DFT results

HSE06 predicts that Ga1 In1 O3 (Pna2$_{1}$, no. 33) has a total spin moment of 0.00 μB/formula unit.
r²SCAN+U predicts that Mo1 O11 P3 Si1 (R$\bar{3}$c, no. 167) has a total spin moment of 0.00 μB/formula unit.
PBE gives O6 Ru1 Sc1 Sr2 (R$\bar{3}$, no. 148) (remark: another spin order may be lower) a total spin moment of 2.96 μB/formula unit.
r²SCAN predicts that Al4 Fe5 Si1 (P4/mmm, no. 123) has a total spin moment of 0.00 μB/formula unit.